DFT results

Task: estimate the GFN1-xTB (tight binding) result for BiTe (space group P3̄m1).
Answer: unit cell volume (12 atoms) 371.2 Å³ and volume per atom 30.93 Å³

Q: What does r²SCAN give for HfMn₆Sn₆ (space group P6/mmm)?
A: The unit cell volume (Z = 1) is 242.8 Å³.

Task: estimate the PET-OMat-S (machine-learned potential) result for NaCl-type BaS.
Answer: unit cell volume (8 atoms) 269.3 Å³

Task: estimate the PBE+D3(BJ) result for Mo₃TaS₈ (space group P6̄m2).
Answer: unit cell volume (12 atoms) 211.7 Å³ and volume per atom 17.64 Å³